NiSSe [P213], double counting: fixed, kelvin: 600 | PBEsol+DMFT at 600 K with a fixed double counting | electronic heat capacity coefficient by DMFT 11.1 mJ/(mol K²)